DFT results

LaTaIr (P4/nmm) was studied in r²SCAN, where its imaginary part of the interband dielectric function at 3 eV equals 15 and its imaginary part of the interband dielectric function at 5 eV equals 12.
Within r²SCAN, Au$_7$Ga$_2$Sr$_2$ (C2/m, No. 12) is found to have an imaginary part of the interband dielectric function at 0.5 eV of 118, an imaginary part of the interband dielectric function at 0.75 eV of 61, an imaginary part of the interband dielectric function at 1 eV of 30, an imaginary part of the interband dielectric function at 1.25 eV of 20, an imaginary part of the interband dielectric function at 1.5 eV of 15 and an imaginary part of the interband dielectric function at 2 eV of 9.9.
Ba$_3$Mg$_4$Sn$_4$ (Immm, No. 71) was studied in r²SCAN, where its imaginary part of the interband dielectric function at 3 eV equals 16 and its imaginary part of the interband dielectric function at 5 eV equals 4.9.
Within r²SCAN, CuPd$_4$Sb$_2$Sr (R$\bar{3}$m, No. 166) is found to have an imaginary part of the interband dielectric function at 3 eV of 7.1 and an imaginary part of the interband dielectric function at 5 eV of 5.7.
B$_2$Ni$_3$V$_2$ (Cmmm, No. 65) was studied in r²SCAN, where its imaginary part of the interband dielectric function at 0.5 eV equals 95, its imaginary part of the interband dielectric function at 0.75 eV equals 74, its imaginary part of the interband dielectric function at 1 eV equals 55, its imaginary part of the interband dielectric function at 1.25 eV equals 42, its imaginary part of the interband dielectric function at 1.5 eV equals 31 and its imaginary part of the interband dielectric function at 2 eV equals 23.
Within r²SCAN, Au$_4$La (I4/mmm, No. 139) is found to have an imaginary part of the interband dielectric function at 0.5 eV of 50, an imaginary part of the interband dielectric function at 0.75 eV of 35, an imaginary part of the interband dielectric function at 1 eV of 22, an imaginary part of the interband dielectric function at 1.25 eV of 21, an imaginary part of the interband dielectric function at 1.5 eV of 24 and an imaginary part of the interband dielectric function at 2 eV of 14.
Within r²SCAN, TiNb3Mo4 (Pmmm) is found to have an imaginary part of the interband dielectric function at 0.5 eV of 106, an imaginary part of the interband dielectric function at 0.75 eV of 49, an imaginary part of the interband dielectric function at 1 eV of 37, an imaginary part of the interband dielectric function at 1.25 eV of 28, an imaginary part of the interband dielectric function at 1.5 eV of 22 and an imaginary part of the interband dielectric function at 2 eV of 20.
Within r²SCAN, PrRuSi (P4/nmm, No. 129) is found to have an imaginary part of the interband dielectric function at 3 eV of 12 and an imaginary part of the interband dielectric function at 5 eV of 10.